First-principles data

FePt₅ (space group No. 65) | DFT (PBEsol) | volume of the conventional unit cell (Z = 2): 174.8 Å³ | volume per atom: 14.57 Å³
Hf₂TaCo₉ (space group No. 166) | DFT (r2SCAN) | volume of the conventional unit cell (hexagonal axes, Z = 3): 440.9 Å³
MnAuP (space group No. 189) | MACE-MPA-0 (machine-learned potential) | volume of the conventional unit cell (Z = 3): 146.5 Å³ | volume per atom: 16.27 Å³
Ba₃GaO (space group No. 221) | optB88-vdW | volume of the conventional unit cell: 158.2 Å³ | number of atoms in the cell: 5